DFT results

* Hf4ON4 (I4/m): DFT-r2SCAN crystallographic density Dx 11.74 g/cc, signed distance to the hull of all other phases (positive above) 76 meV atom⁻¹, cohesive energy 7.42 eV per atom, electronic density of states at the Fermi level N(EF) 0.20 per eV per atom
* NaBa4CuO4(CO3)2 (I-42m): DFT-r2SCAN crystallographic density Dx 5.20 g/cc, cohesive energy 5.45 eV per atom
* Hg3(BO3)2 (C2/m): DFT-PBEsol crystallographic density Dx 7.58 g/cc
* KNaH2 (Fd-3m): rev-vdW-DF2 crystallographic density Dx 1.48 g/cc, signed distance to the hull of all other phases (positive above) 33 meV atom⁻¹
* Li3LaP2 (P-3m1): DFT-r2SCAN crystallographic density Dx 3.43 g/cc, signed distance to the hull of all other phases (positive above) -17 meV atom⁻¹, cohesive energy 3.73 eV per atom
* Cs4As2O7 (Cm): DFT-PBE crystallographic density Dx 3.91 g/cc, signed distance to the hull of all other phases (positive above) 35 meV atom⁻¹, cohesive energy 3.96 eV per atom
* K2MnBr6 (Fm-3m): DFT-PBE crystallographic density Dx 3.54 g/cc, cohesive energy 2.69 eV per atom
* Na2TlAlTe4 (I-42m): r2SCAN+rVV10 crystallographic density Dx 5.45 g/cc, cohesive energy 2.95 eV per atom